compound & space group & method & lowest optical phonon frequency at Γ (imaginary shown as negative) [cm-1] \\
\hline
Hg3S2Te & I-4m2 & r2SCAN meta-GGA & 11.74 \\